Calculated properties

r2SCAN+U+rVV10 gives the vanadium molybdenum oxide VMoO5 (Cm, #8) an electron mass (along b) of 4.3 m_e, an electron mass (at 31° from c) of 7.4 m_e and an electron mass (at 13° from [10−1]) of 12 m_e. r2SCAN+rVV10 shifted to the HSE06 gap predicts that Cs2SnS4 (C2/m) has a refractive index at 589 nm (along b) of 2.01, a refractive index at 589 nm (at 22° from c) of 2.08 and a refractive index at 589 nm (at 11° from a) of 2.25. DFT-r2SCAN predicts that pyrite-type NiS2 (Pa-3, #205) has a net magnetic moment of 0.00 μB/atom. DFT-r2SCAN gives intermetallic La5Al4 (C2/m, #12) a reflectance (450 nm) of 60 %, a reflectance (550 nm) of 60 %, a reflectance (633 nm) of 60 % and a reflectance (650 nm) of 60 %. DFT-r2SCAN predicts that TiNbSbO6 (Pna21) has a net magnetic moment of 0.00 μB/atom. r2SCAN+D4 gives Sr3Ga3Si2SbO14 (P321, #150) a calculated widest gap near the Fermi level of 4.447 eV and a calculated gap between filled and empty levels of 4.447 eV. DFT-HSE06 gives Cu2Ag2SnP10 (Cm) a calculated least direct gap of 0.91 eV, a density of 4.48 g/cm³ and an energy above competing phases of 5 meV/atom. DFT-r2SCAN gives the zirconium ruthenium antimonide Zr6RuSb2 (P-62m, #189) a highest phonon energy of 28 meV. HSE06, as a correction to r2SCAN+rVV10 gives the (110) surface plane of copper zinc gallium telluride CuZn2GaTe4 (I-42m, #121) a surface ionisation energy by HSE06 of 5.36 eV and a surface electron affinity by HSE06 of 3.60 eV. DFT-r2SCAN gives the calcium nickel silicide CaNi4Si6 (I-42m, #121) a field gradient Vzz (Ca) of 4.02 ×10²¹ V/m², a field gradient's asymmetry (Ca) of 0.00, a quadrupole coupling size (Ca) of 3.96 MHz, a highest NQR line (Ca) of 0.849 MHz, a field gradient Vzz (Ni) of -1.57 ×10²¹ V/m² and a field gradient's asymmetry (Ni) of 0.76. DFT-HSE06 predicts that the strontium iodide SrI2 (P42/mnm, #136) has a calculated band gap of 4.82 eV. r2SCAN+rVV10 gives cubic GeTe(100) covered by cubic PtAl(100) a shortest distance across of 2.54 Å and an interface dipole of 0.17 eV. DFT-r2SCAN gives intermetallic Mn2Pd3CuIn2 (R3m, #160) an electrons per atom (filled shells, Mn 3d) of 5.4, a band centre from the Fermi level (filled shells, Mn 3d) of -3.40 eV, an electrons per atom (filled shells, Pd 4d) of 9.4, a band centre from the Fermi level (filled shells, Pd 4d) of -3.37 eV, an electrons per atom (filled shells, Cu 3d) of 9.8 and a band centre from the Fermi level (filled shells, Cu 3d) of -3.20 eV. r2SCAN+U predicts that Ag2Mn(BO3)2 (R-3, #148) (evaluated at temperature T = 600 K) has a lattice thermal conductivity within one 100 nm grain (a) of 2.0 W/(m K), a lattice thermal conductivity within one 100 nm grain (b) of 2.0 W/(m K) and a lattice thermal conductivity within one 100 nm grain (c) of 0.82 W/(m K). DFT-r2SCAN gives YInN2 (Pnma) a formation energy of -0.86 eV/atom. vdW-DF3-opt2 gives CaHOF (R3m, #160) (-0.8% (0001) biaxial strain) a lowest optical phonon at the zone centre (negative if imaginary) of 241.9 cm⁻¹. DFT-r2SCAN predicts that PtCu2Zn5 (I4/mmm) has an interband ε2 (0.5 eV) of 132, an interband ε2 (0.75 eV) of 50, an interband ε2 (1 eV) of 21, an interband ε2 (1.25 eV) of 14, an interband ε2 (1.5 eV) of 9.7 and an interband ε2 (2 eV) of 9.3. DFT-HSE06 predicts that Sb on the Sn site (SbSn) (site 1 of 2) in intermetallic GdRu4Sn6 (I-42m, #121) (doped with 16.7% antimony) has a spin polarisation near the Fermi level of -7.56 %, a net spin moment of the cell of 7 μB and a largest spin moment on one atom of 7.120 μB. DFT-HSE06 gives the manganese platinum chloride MnPtCl6 (C2, #5) a calculated band gap of 2.52 eV. DFT-HSE06 gives GaAl4BAs6 (Cm) (on the lattice of GaAl4BP6) a calculated band gap of 1.41 eV. r2SCAN+rVV10 gives C13H7ClF3NO2S (P-1) a field gradient Vzz (N) of -2.05 ×10²¹ V/m², a field gradient's asymmetry (N) of 0.37, a quadrupole coupling size (N) of 1.01 MHz, a highest NQR line (N) of 0.855 MHz, a field gradient Vzz (S) of -21.1 ×10²¹ V/m² and a field gradient's asymmetry (S) of 0.92. DFT-r2SCAN predicts that the zirconium platinum silicide Zr2Pt3Si4 (Cmce, #64) has a field gradient Vzz (Zr) of -7.73 ×10²¹ V/m², a field gradient's asymmetry (Zr) of 0.61, a quadrupole coupling size (Zr) of 32.9 MHz and a highest NQR line (Zr) of 9.28 MHz. r2SCAN+rVV10 predicts that MnSbO2At (P21/m, #11) has an electron mass (at 18° from c) of 0.42 m_e, an electron mass (at 18° from the normal to the bc plane) of 1.0 m_e and an electron mass (along b) of 4.1 m_e. DFT-r2SCAN gives intermetallic Ta2CuZn3 (P63/mmc, #194) a quadrupole coupling size (Cu) of 15.2 MHz, a highest NQR line (Cu) of 7.62 MHz, a field gradient Vzz (Zn) of 4.38 ×10²¹ V/m², a field gradient's asymmetry (Zn) of 0.01, a quadrupole coupling size (Zn) of 12.9 MHz and a highest NQR line (Zn) of 3.87 MHz. rVV10 predicts that ordered Ga0.5Al0.5SbS3 (R3m, #160) has a lowest optical phonon at the zone centre (negative if imaginary) of -34.41 cm⁻¹. r2SCAN+rVV10 gives Ca5GaCl5 (C2/m) a distance to the next valence band of 0.10 eV. DFT-r2SCAN predicts that Zr2Rh (Pnma) has a permittivity at 633 nm (ε1) of 2.8 and a permittivity at 633 nm (ε2) of 20. DFT-r2SCAN predicts that Sc5HfPd6 (Immm) has a shear modulus of 37.7 GPa, a Young's modulus of 103 GPa, a Poisson ratio of 0.36, a density of 8.01 g/cm³, a hydrostatic bulk modulus of 124 GPa and a universal anisotropy index of 0.12. DFT-r2SCAN gives intermetallic ScMgPt2 (Cmmm, #65) a colour CIELAB (L*) of 84, a colour CIELAB (a*) of -1, a colour CIELAB (b*) of 13 and a colour CIELAB (C*) of 13. HSE06+SOC predicts that the bismuth sulfide Bi2S3 (C2/m, #12) has a undoped conductivity over relaxation time (best conducting, 300 K) of 1.7e-05 ×10¹⁸ per Ω m s, a undoped conductivity over relaxation time (best conducting, 600 K) of 0.018 ×10¹⁸ per Ω m s, a undoped conductivity over relaxation time (best conducting, 900 K) of 0.24 ×10¹⁸ per Ω m s, a undoped conductivity over relaxation time (second, 300 K) of 9.3e-06 ×10¹⁸ per Ω m s, a undoped conductivity over relaxation time (second, 600 K) of 0.0093 ×10¹⁸ per Ω m s and a undoped conductivity over relaxation time (second, 900 K) of 0.12 ×10¹⁸ per Ω m s. HSE06+SOC gives electron transport in NbSbO4 (Pnna, #52) a highest power factor over relaxation time (300 K) of 10 ×10¹⁰ W/(m K² s), a highest power factor over relaxation time (600 K) of 25 ×10¹⁰ W/(m K² s) and a highest power factor over relaxation time (900 K) of 38 ×10¹⁰ W/(m K² s). DFT (LDA) predicts that the calcium zirconium oxide CaZrO3 (R-3c, #167) has a mean electron effective mass of 0.68 m_e.